Crystal  Symmetry  Case  Functional  Remark  Result
RbMnSbTe3  #11  -  r2SCAN+rVV10  -  effective mass of electrons along the crystallographic b axis 0.16 m0; CB effective mass me* at 14° from the a* direction 0.72 m0; me* (14° from [001]) 2.8 m0
nitronium nitrate (dinitrogen pentoxide)  -  at a pressure of 0.5 GPa  LMBJ  doubtful  mh* (harmonic average over directions) 7.274 m0
cesium gold arsenide (Cs2AuAs)  #63  -  DFT-r2SCAN  -  average electron effective mass 0.42 m0
zinc cadmium selenide (ZnCdSe2)  #26  -  DFT-PBEsol  -  lowest q = 0 optical phonon frequency ν_opt (minus sign if imaginary) 35.78 cm⁻¹
rhombohedral bismuth ferrite  #161  temperature: 300  DFT-HSE06  -  4ph share of the total scattering rate of heat-carrying phonons at 300 K (HSE06 phonon BTE) 18.0 %; phonon mean free path at 50% cumulative lattice thermal conductivity at 300 K (BTE, HSE06) 33.2 nm
rock-salt scandium nitride  -  Si incorporated on the N sublattice (SiN), in the growth regime where the defect forms most readily  r2SCAN with HSE06 band edges  further charges may be stable  defect formation energy with EF halfway between the VBM and CBM 5.25 eV
zirconium indium silicide (Zr5In2Si2)  #64  -  DFT-r2SCAN  -  EFG Vzz (In) 13.6 ×10²¹ V/m²; EFG asymmetry parameter η at the In site 0.19; absolute value of the nuclear quadrupole coupling constant of indium 254 MHz; highest pure quadrupole resonance frequency of indium 42.3 MHz; EFG Vzz (Si) 1.59 ×10²¹ V/m²; EFG asymmetry parameter η at the Si site 0.29
intermetallic CaFe2In9  #191  -  DFT-r2SCAN  -  EFG Vzz (Ca) -0.61 ×10²¹ V/m²; EFG asymmetry parameter η at the Ca site 0.55; absolute value of the nuclear quadrupole coupling constant of calcium 0.602 MHz; highest pure quadrupole resonance frequency of calcium 0.125 MHz; EFG Vzz (Fe) 4.42 ×10²¹ V/m²; EFG asymmetry parameter η at the Fe site 0.25
magnesium cadmium zinc sulfide (Mg2CdZn2S5)  #119  -  DFT-r2SCAN  -  largest component of the Pockels tensor 1.59 pm/V; (n³r)_max 16.1 pm/V; maximum electro-optic figure of merit n³r/ε (ε along the field) 2.09 pm/V
lithium aluminum titanium oxide (LiAlTiO4)  #19  -  r2SCANh  -  magnetization M 0.0 μB per atom
Y3GeS2  #71  -  DFT-r2SCAN  -  maximum ρλ over the transport axes 25.7 ×10⁻¹⁶ Ω m²
Mg2ZnBN3  #139  -  DFT-r2SCAN  -  atomic volume 10 Å³/atom
Cs6VAs4  P63mc  -  r2SCAN+rVV10  -  average Bader charge of Cs 0.69 e; average Bader charge of V 1.19 e; average Bader charge of As -1.34 e
β-tungsten monoboride  #63  (111)-oriented surface  PET-MAD, on structures that it relaxed and DFT didn't  on (111), C next to B and W, O to W  Ea(CO(g) dissociative adsorption, MLIP//MLIP) 0.07 eV; MLIP activation barrier Ea for dissociation of adsorbed CO at MLIP-optimized geometries 1.75 eV; transition-state energy for CO dissociation (MLIP energies and geometries) 0.07 eV; E_ads(dissociated CO, adjacent fragments, MLIP//MLIP) -1.27 eV
SrY2Te3  P63/mmc  -  DFT-r2SCAN  -  rms Fermi velocity 4.74 10⁵ m/s; plasma frequency along the a axis 3.50 eV; plasma energy along the b direction 3.50 eV; plasma energy along the c direction 1.95 eV
intermetallic LaCuAu11  #12  -  DFT-r2SCAN  -  electron occupation of the 5d subshell per lanthanum atom 2.0; normalized first moment of the occupied La 5d projected density of states about EF -3.56 eV; electron occupation of the 4f subshell per lanthanum atom 0.2; normalized first moment of the occupied La 4f projected density of states about EF -2.66 eV; electron occupation of the 3d subshell per copper atom 9.8; normalized first moment of the occupied Cu 3d projected density of states about EF -2.54 eV